{"formula": "RaSr2Te3", "sg": "P-3m1", "xc": "r2SCAN+rVV10", "nearest neighbours (Sr–Te) [Å]": 3.36, "nearest neighbours (Ra–Te) [Å]": 3.55}
{"formula": "Y2Ir4Ga3Sn", "sg": "P-4m2", "xc": "r2SCAN meta-GGA", "nearest neighbours (Ir–Ga) [Å]": 2.43, "nearest neighbours (Ir–Sn) [Å]": 2.59, "nearest neighbours (Y–Ir) [Å]": 3.15}
{"formula": "lanthanum polyphosphate", "sg": "Cc", "xc": "r2SCAN meta-GGA", "nearest neighbours (P–O) [Å]": 1.48, "nearest neighbours (La–O) [Å]": 2.39}
{"formula": "Zn2In2S5", "sg": "R3m", "xc": "r2SCAN+rVV10", "nearest neighbours (Zn–S) [Å]": 2.23, "nearest neighbours (In–S) [Å]": 2.45}
{"formula": "KCa(CO3)F", "sg": "P-6m2", "xc": "r2SCAN meta-GGA", "nearest neighbours (C–O) [Å]": 1.28, "nearest neighbours (Ca–F) [Å]": 2.23, "nearest neighbours (K–O) [Å]": 2.77}
{"formula": "CuV2O6", "sg": "C2/c", "xc": "r2SCAN meta-GGA", "nearest neighbours (V–O) [Å]": 1.66, "nearest neighbours (Cu–O) [Å]": 1.92}
{"formula": "Hf2RuPdBi2", "sg": "I-42d", "xc": "r2SCAN meta-GGA", "nearest neighbours (Hf–Ru) [Å]": 2.74, "nearest neighbours (Ru–Bi) [Å]": 2.77, "nearest neighbours (Pd–Bi) [Å]": 2.78}
{"formula": "NaCa3MgFeSi4O14", "sg": "P1", "xc": "r2SCAN+U", "nearest neighbours (Si–O) [Å]": 1.59, "nearest neighbours (Fe–O) [Å]": 1.85, "nearest neighbours (Mg–O) [Å]": 1.92, "nearest neighbours (Ca–O) [Å]": 2.31, "nearest neighbours (Na–O) [Å]": 2.43}
{"formula": "C9H7BN10", "sg": "P-1", "xc": "r2SCAN+rVV10", "nearest neighbours (C–H) [Å]": 1.08, "nearest neighbours (N–N) [Å]": 1.14, "nearest neighbours (C–N) [Å]": 1.33, "nearest neighbours (C–C) [Å]": 1.37, "nearest neighbours (B–N) [Å]": 1.53}
{"formula": "TaMn4Pt15", "sg": "P4/mmm", "xc": "r2SCAN meta-GGA", "nearest neighbours (Mn–Pt) [Å]": 2.73, "nearest neighbours (Pt–Pt) [Å]": 2.76, "nearest neighbours (Ta–Pt) [Å]": 2.77}
{"formula": "RaCaI4", "sg": "P2/c", "xc": "r2SCAN+rVV10", "nearest neighbours (Ca–I) [Å]": 3.06, "nearest neighbours (Ra–I) [Å]": 3.51}
{"formula": "Na2LiBe2F7", "sg": "P-421m", "xc": "r2SCAN meta-GGA", "nearest neighbours (Be–F) [Å]": 1.51, "nearest neighbours (Li–F) [Å]": 1.82, "nearest neighbours (Na–F) [Å]": 2.34}
{"formula": "CoPd3Ge4", "sg": "Pm", "xc": "r2SCAN meta-GGA", "nearest neighbours (Co–Ge) [Å]": 2.40, "nearest neighbours (Pd–Ge) [Å]": 2.41}
{"formula": "RaMgS2", "sg": "Pmmn", "xc": "r2SCAN+rVV10", "nearest neighbours (Mg–S) [Å]": 2.46, "nearest neighbours (Ra–S) [Å]": 3.20}
{"formula": "LiSi2B", "sg": "P42/nmc", "xc": "r2SCAN meta-GGA", "nearest neighbours (Si–B) [Å]": 2.05, "nearest neighbours (Li–B) [Å]": 2.33}
{"formula": "Fe4OF7", "sg": "P21", "xc": "r2SCAN+U", "nearest neighbours (Fe–O) [Å]": 1.81, "nearest neighbours (Fe–F) [Å]": 1.96}
{"formula": "I-copper tungsten sulfide", "xc": "r2SCAN+rVV10", "nearest neighbours (W–S) [Å]": 2.23, "nearest neighbours (Cu–S) [Å]": 2.30}
{"formula": "CrCo2Rh9", "sg": "P4/mmm", "xc": "r2SCAN meta-GGA", "nearest neighbours (Rh–Rh) [Å]": 2.64, "nearest neighbours (Co–Rh) [Å]": 2.65, "nearest neighbours (Cr–Rh) [Å]": 2.67}
{"formula": "SnAs4S7", "sg": "P21/m", "xc": "r2SCAN+rVV10", "nearest neighbours (As–S) [Å]": 2.23, "nearest neighbours (Sn–S) [Å]": 2.66}
{"formula": "Sr2Rh5B2", "sg": "R-3m", "xc": "r2SCAN meta-GGA", "nearest neighbours (Rh–B) [Å]": 2.09, "nearest neighbours (Rh–Rh) [Å]": 2.72, "nearest neighbours (Sr–Sr) [Å]": 3.10}
{"formula": "YMg4Zn2", "sg": "Cmmm", "xc": "r2SCAN meta-GGA", "nearest neighbours (Zn–Zn) [Å]": 2.41, "nearest neighbours (Mg–Zn) [Å]": 2.74, "nearest neighbours (Y–Zn) [Å]": 3.20}
{"formula": "NaNpH2Cl8", "sg": "P-1", "xc": "r2SCAN+rVV10", "nearest neighbours (H–Cl) [Å]": 1.29, "nearest neighbours (Np–Cl) [Å]": 2.49, "nearest neighbours (Na–Cl) [Å]": 2.78}
{"formula": "Mg6Pt", "sg": "Cmcm", "xc": "r2SCAN meta-GGA", "nearest neighbours (Mg–Pt) [Å]": 2.69}
{"formula": "Ta6NiAu", "sg": "Pm-3", "xc": "r2SCAN meta-GGA", "nearest neighbours (Ta–Ta) [Å]": 2.54, "nearest neighbours (Ta–Ni) [Å]": 2.87, "nearest neighbours (Ta–Au) [Å]": 2.88}
{"formula": "Sr2MnReN4", "sg": "Pmmn", "xc": "r2SCAN meta-GGA", "nearest neighbours (Re–N) [Å]": 1.84, "nearest neighbours (Mn–N) [Å]": 2.00, "nearest neighbours (Sr–N) [Å]": 2.54}
{"formula": "DyCu2Ge2", "sg": "I4/mmm", "xc": "r2SCAN meta-GGA", "nearest neighbours (Cu–Ge) [Å]": 2.42, "nearest neighbours (Dy–Ge) [Å]": 3.10}
{"formula": "Cd2ZnS3", "sg": "Imm2", "xc": "r2SCAN meta-GGA", "nearest neighbours (Zn–S) [Å]": 2.33, "nearest neighbours (Cd–S) [Å]": 2.53}
{"formula": "Zr3Ru2Pt", "sg": "P4/mmm", "xc": "r2SCAN meta-GGA", "nearest neighbours (Zr–Ru) [Å]": 2.82, "nearest neighbours (Zr–Pt) [Å]": 2.89}
{"formula": "NaEuW2O8", "sg": "I-4", "xc": "r2SCAN meta-GGA", "nearest neighbours (W–O) [Å]": 1.79, "nearest neighbours (Eu–O) [Å]": 2.41, "nearest neighbours (Na–O) [Å]": 2.46}
{"formula": "TlPt2Se3", "sg": "P-3m1", "xc": "r2SCAN meta-GGA", "nearest neighbours (Pt–Se) [Å]": 2.48, "nearest neighbours (Tl–Pt) [Å]": 2.99}
{"formula": "VW3B4", "sg": "Pmm2", "xc": "r2SCAN meta-GGA", "nearest neighbours (B–B) [Å]": 1.83, "nearest neighbours (V–B) [Å]": 2.26, "nearest neighbours (W–B) [Å]": 2.30}
{"formula": "Tl2UF7", "sg": "C2/c", "xc": "r2SCAN+U", "nearest neighbours (U–F) [Å]": 2.11, "nearest neighbours (Tl–F) [Å]": 2.69}